Ga₄InCuSe₈ (space group P4̄2m) by r²SCAN and r²SCAN+rVV10 -> ωLO,max 285 cm^-1